First-principles data

lithium metaniobate (Pnma) by DFT-r2SCAN -> energy separation ΔE to the next valence band 0.00 eV
SrAs₂Se₄ (P1) by r2SCAN+rVV10 shifted to the HSE06 gap -> computed absorption edge offset above Eg 0.20 eV, photon energy at which the direct absorption coefficient reaches 10 μm⁻¹ 2.28 eV, linear absorption coefficient (direct transitions, 589 nm) 7.1 per μm, theoretical maximum power conversion efficiency of a 0.5 μm thick solar cell from direct absorption 24.5 %
WMnAl₂ (P4mm) by DFT-r2SCAN -> ρλ product along the least favorable axis 69.1 ×10⁻¹⁶ Ω m²
La₇Ga₃ (P6₃mc) by DFT-r2SCAN -> ⟨V_Bader⟩(La) 31.7 Å³, ⟨V_Bader⟩(Ga) 35.5 Å³
Dy₃NiGaSe₇ (P6₃), at 600 kelvin by DFT-r2SCAN -> lattice contribution to the thermal conductivity parallel to a 0.52 W/m-K, lattice thermal conductivity along the b axis 0.52 W/m-K, κL,c 0.75 W/m-K
Mg₂CuGa (Cmcm) by DFT-r2SCAN -> magnitude of CQ(Cu) 21.4 MHz, highest nuclear quadrupole resonance frequency of copper 11.5 MHz, Vzz(Ga) -4.62 ×10²¹ V/m², η of the EFG at Ga 0.77, magnitude of CQ(Ga) 19.1 MHz, highest nuclear quadrupole resonance frequency of gallium 10.5 MHz
KTl2F8 (C2/m) by DFT-r2SCAN -> net spin moment 0.09 Bohr magnetons per atom
r-BN (R3m), at 1.5 GPa by HSE06+BSE -> binding energy of the lowest zero-momentum exciton 0.786 eV, first bright exciton energy EX 5.252 eV, refractive index at 589 nm including excitonic effects 2.216; vs experiment: BN (hexagonal, P63/mmc) at ambient pressure: exciton binding energy = 130 meV, or 0.13 eV; BN (zincblende, F-43m) at ambient pressure: refractive index = 2.117 (visible range)
Sr₂CoPdO₆ (P1̄) by r2SCAN+U -> hydrostatic pressure coefficient of the energy gap 9.5 meV/GPa, computed dE_g/d ln V -1.11 eV, computed slope of the minimum direct gap vs. ln(V/V0) -1.89 eV, d ln M/d ln V 0.55, B 116 GPa
TiIr5 (Cmmm), (010) surface, 11.6 Å film by DFT-PBEsol -> specific surface energy 3.02 J/m^2
Sc₂AuAl (Amm2) by DFT-r2SCAN -> N(EF) 0.60 per eV per atom
MgTaV₂O₆ (P1) by r2SCAN+U -> effective electron mass at 17° to the [011̄] direction 9.9 m₀, electron effective mass at 17° from the c axis 28 m₀
Pb2SnZnS4 (Pm) by DFT-HSE06 -> computed energy band gap 1.92 eV
MnFeRuGa (Cm) by DFT-r2SCAN -> shear modulus 58.7 GPa, Young's modulus of elasticity 157 GPa, Poisson's ratio (μ) 0.34, mass density 8.87 g/cm^3, B 162 GPa, universal anisotropy index A^U 6.3
stillwellite-type LBGO (P3₁) by DFT-r2SCAN -> largest electro-optic tensor element rij 0.82 pm/V, maximum electro-optic figure of merit n³r 5.20 pm/V, largest electro-optic n³r normalised to the permittivity along the field 0.46 pm/V
BaCa2Ge3O9 (P-1) by DFT-r2SCAN -> elastic stiffness C45 -1.2 GPa, elastic stiffness C46 1.6 GPa, elastic stiffness C56 1.5 GPa